1. hafnium zirconium nitride HfZr2N4 (R-3m, #166): r²SCAN+rVV10 total magnetic moment 0.00 μB per formula unit
2. SrTiTeO6 (P312): DFT (r2SCAN) total magnetic moment 0.00 μB per formula unit